First-principles data

r²SCAN predicts that Ca₂Pt₄CuP₃ (P-4m2) has a magnitude of the Cu quadrupole coupling constant of 5.71 MHz and a highest-frequency Cu NQR line of 2.85 MHz.

r²SCAN gives Ca2NiAgN (P4/mmm) a magnitude of the Ni quadrupole coupling constant of 9.41 MHz, a highest-frequency Ni NQR line of 4.71 MHz, a V_zz(Ag) of -5.72 ×10²¹ V/m², an electric field gradient asymmetry η at the silver nucleus of 0.00, a V_zz(N) of -0.42 ×10²¹ V/m² and an electric field gradient asymmetry η at the nitrogen nucleus of 0.00.

r²SCAN predicts that ScAuZn (P-6m2) has a magnitude of the Zn quadrupole coupling constant of 34.0 MHz and a highest-frequency Zn NQR line of 10.2 MHz.

r2SCAN+U predicts that CsZnVP₆O₁₈ (P1) has a magnitude of the Zn quadrupole coupling constant of 3.85 MHz, a highest-frequency Zn NQR line of 1.10 MHz, a V_zz(V) of 7.25 ×10²¹ V/m², an electric field gradient asymmetry η at the vanadium nucleus of 0.83, a magnitude of the V quadrupole coupling constant of 9.12 MHz and a highest-frequency V NQR line of 1.81 MHz.